Computed values

Heusler Pd₂ZrAl; optB86b-vdW; unit cell volume (Z = 4) 264.6 Å³
Na₂NbF₇ (C2/c); r2SCAN meta-GGA; unit cell volume 520.8 Å³; number of atoms in the cell 40
SiGe (P4₃22); DFT (PBEsol); unit cell volume 171.5 Å³; number of formula units Z 4; volume per atom 21.44 Å³
Ta2Mo2S7Se (P3m1); HSE06+D3(BJ); unit cell volume 212.8 Å³; number of formula units Z 1; volume per atom 17.73 Å³
CsAuPSe₂S (C2/m); r2SCAN+rVV10; unit cell volume (Z = 4) 694.8 Å³
Na3Hg (Fm-3m); r2SCAN meta-GGA; unit cell volume 445.7 Å³; number of formula units Z 4; volume per atom 27.85 Å³
Zr₅Si₆Se₄ (P4/n); r2SCAN meta-GGA; unit cell volume (Z = 2) 556.8 Å³; volume per atom 18.56 Å³
TiTaN₂ (P4/mmm); PET-OMat-S (machine-learned potential); unit cell volume (Z = 1) 41.03 Å³